Simulation summary

- triclinic K4Ni(N3)6·2H2O [P-1]: DFT-HSE06 computed bandgap 4.03 eV
- Ba2Sc2O5 [Pbam], at 6 GPa: DFT-r2SCAN computed bandgap 3.22 eV
- trigonal CdIrTeO6 [P-31c]: DFT-HSE06 computed bandgap 1.48 eV
- monoclinic CaAu11Si [C2/m]: DFT-r2SCAN computed bandgap 0.00 eV
- tetragonal CsK2AsO4 [I-42m]: DFT-HSE06 computed bandgap 5.31 eV
- cubic TiCu2Ga [F-43m]: HISS computed bandgap 0.00 eV
- cubic K2ZrTeO6 [Fm-3m]: DFT-HSE06 computed bandgap 4.15 eV
- tetragonal Ni5TlP [P4/mmm]: PBEsol+DMFT computed bandgap 0.00 eV
- triclinic Ba3SrCa2W2O12 [P1]: DFT-HSE06 computed bandgap 4.43 eV
- rhombohedral Pb7SeBr12 [R-3]: r²SCAN+rVV10 computed bandgap 2.46 eV
- rhombohedral Na2LiVBr6 [R3]: DFT-HSE06 computed bandgap 2.62 eV
- Ga3InP3Sb [Amm2]: DFT-HSE06 computed bandgap 1.02 eV
- triclinic Rb2K2Ag2AsP [P1], P1 configuration, 67% heteroatomic pairs: TASK computed bandgap 2.08 eV
- tetragonal Co2PtNi [I4/mmm]: DFT-HSE06 computed bandgap 0.00 eV
- orthorhombic Y3AsTe2 [Immm]: DFT-HSE06 computed bandgap 0.00 eV
- rhombohedral CuCo2FeCr8S16 [R3m]: DFT-HSE06 computed bandgap 1.07 eV
- ZnMnSi2O6 [C2/c]: DFT-HSE06 computed bandgap 4.00 eV
- tetragonal Y2Pt2In [P4/mbm]: DFT-HSE06 computed bandgap 0.00 eV
- ScZr2Al [I4/mmm]: DFT-r2SCAN computed bandgap 0.00 eV
- perovskite-type PrRh3B: DFT-r2SCAN (remark: 4f levels left out) computed bandgap 0.00 eV
- cubic Gd2Ni2O7 [Fd-3m]: DFT-r2SCAN computed bandgap 0.54 eV
- Pb3Te4 [R-3m]: HSE03 computed bandgap 0.00 eV
- Ge2SiO6 [C2/c]: GW (G0W0 from r²SCAN) computed bandgap 7.62 eV
- monoclinic BaSrO8 [P2/m], 2/2 superlattice: DFT (LDA) computed bandgap 0.00 eV
- monoclinic Sr2GaGeN [P2_1/m]: GW (G0W0 from HSE06) computed bandgap 0.84 eV
- orthorhombic Ti2Cu3Ru [Cmmm]: DFT-HSE06 computed bandgap 0.00 eV
- monoclinic Cs5ReO6 [C2/m]: DFT-HSE06 computed bandgap 3.61 eV
- double perovskite Ca2CoTeO6 (010), 8.4-Å-thick slab: r²SCAN+rVV10 computed bandgap 0.58 eV
- Sr2Co0.5Ca0.5WO6 [P-1], random substitutional alloy: DFT-HSE06 computed bandgap 3.57 eV
- BaErCuS3 [Cmcm]: DFT-HSE06 (remark: 4f levels left out) computed bandgap 2.08 eV
- ZrGaAl2 [I4/mmm], at 10 GPa: vdW-DF3-opt1 computed bandgap 0.00 eV
- orthorhombic copper(I) dicyanamide (CuC2N3) [Cmcm]: HSE06+D3 computed bandgap 3.87 eV